## tetragonal Ni<sub>2</sub>Ir (space group I4/mmm)
r²SCAN results
net magnetic moment: 2.28 μB per formula unit

## orthorhombic MnAu<sub>2</sub> (space group Pnma)
r²SCAN results
net magnetic moment: 0.00 μB per formula unit

## cubic HfFeHg<sub>4</sub> (space group F-43m)
r²SCAN results
remark: another spin order may be lower
net magnetic moment: 2.08 μB per formula unit

## tetragonal MnCoGa<sub>4</sub> (space group P4/mmm)
r²SCAN results
remark: the magnetic order is undecided
net magnetic moment: 0.00 μB per formula unit

## Co3O4 (space group Fd-3m)
AM05 results
remark: in its own antiferromagnetic order
net magnetic moment: 0.00 μB per formula unit

## monoclinic Eu<sub>6</sub>ClF<sub>13</sub> (space group P2<sub>1</sub>/c)
r²SCAN results
remark: the magnetic order is undecided
net magnetic moment: 40.0 μB per formula unit

## monoclinic Ca<sub>2</sub>IrGe<sub>2</sub> (space group C2/m)
r²SCAN results
net magnetic moment: 0.00 μB per formula unit

## Ti2SnTaO8 (space group Cmmm)
r2SCAN+U results
net magnetic moment: 0.00 μB per formula unit

## tetragonal CaYNi<sub>4</sub>Si<sub>4</sub> (space group P4mm)
r²SCAN results
net magnetic moment: 0.00 μB per formula unit

## tetragonal ScSiCl (space group P4/nmm)
r2SCAN+rVV10 results
net magnetic moment: 0.00 μB per formula unit

## orthorhombic MgPt<sub>3</sub>Cu<sub>2</sub> (space group Cmmm)
r²SCAN results
net magnetic moment: 0.00 μB per formula unit

## orthorhombic Rb<sub>2</sub>TiO<sub>3</sub> (rubidium metatitanate) (space group Cmce)
r²SCAN results
net magnetic moment: 0.00 μB per formula unit

## Tl3Ba2USe6 (space group C2/m)
r2SCAN+rVV10 results
net magnetic moment: 0.00 μB per formula unit

## monoclinic Fe<sub>2</sub>Pt<sub>3</sub>Ni<sub>4</sub> (space group C2/m)
PBEsol results
remark: another spin order may be lower
net magnetic moment: 9.40 μB per formula unit

## orthorhombic P<sub>2</sub>O<sub>5</sub> (phosphorus pentoxide) (space group Fdd2)
r²SCAN results
net magnetic moment: 0.00 μB per formula unit

## wurtzite beryllium telluride (space group P6<sub>3</sub>mc)
HSE06+D3 results
net magnetic moment: 0.00 μB per formula unit